Compound & Space group & Case & Theory & Remark & Result & expt. \\
\hline
SrNiCuSi & R3m & - & PBEsol & - & volume 18.6 Å³ per atom & - \\
K3ScPu2O9 & P-3m1 & - & r2SCAN shifted to the HSE06 gap & - & refractive index at long wavelengths 2.22; electronic permittivity 4.93; refractive index at 589 nm 2.37; birefringence at long wavelengths 0.053; birefringence at 589 nm 0.084; onset of direct absorption at 1 per μm 2.44 eV & - \\
UO2 & Fm-3m & - & HSEsol & - & energy of formation -3.78 eV per atom & formation enthalpy -1084 kJ/mol (CaF2 type, 298 K) \\
Cs2CrTiS4 & Fddd & - & r2SCAN+rVV10 & - & net moment 0.50 μB per atom & - \\
C10H18O4Pb & P-1 & mobile electrons & r2SCAN + SOC & The electrons are so heavy that they may hop rather than move in bands, which the calculation assumes & Seebeck coefficient at 600 K (doping 1e+18 per cm³) -702 μV/K; Seebeck coefficient at 600 K (doping 1e+19 per cm³) -504 μV/K; Seebeck coefficient at 600 K (doping 1e+20 per cm³) -305 μV/K; Seebeck coefficient at 600 K (doping 1e+21 per cm³) -103 μV/K & - \\
Al5N2As2Sb & R3m & - & PET-OMAD-S (machine-learned potential) & - & volume 18.2 Å³ per atom & - \\
MgCoF6 & R-3 & - & r2SCAN & - & free path beyond which half of the heat is carried at 300 K by the Boltzmann equation in r2SCAN 13.6 nm; share of the heat-carrying phonons' scattering that is by four-phonon collisions at 300 K by the Boltzmann equation in r2SCAN 15.1 % & - \\
AcCd2BiO6 & R3 & Ga incorporated on the Cd sublattice (site 2 of 2), sublattice concentration 1/6 & RS-DDH & - & calculated widest gap near the Fermi level 1.741 eV; calculated gap between filled and empty levels 0.000 eV & - \\
Ta2O5 (tantala) & Pmma & (1 0 2) face, half a layer of TaO termination above O & r2SCAN & - & outer atoms move out from slab middle (Ta) -0.12 Å; outer atoms move out from slab middle (O) 0.51 Å & - \\
Y3CuAl3Ge2 & P-62m & - & AM05 & - & density of states within about 0.2 eV of the Fermi level 0.441 states/eV per atom & - \\
ScHfSn & P6_3/mmc & - & isotropic Eliashberg theory in PBEsol & - & superconducting temperature by isotropic Eliashberg theory 3.2 K & - \\
Al(HPO4)(H2PO4)·4H2O & P21 & - & HSE06 & - & calculated band gap 7.67 eV & - \\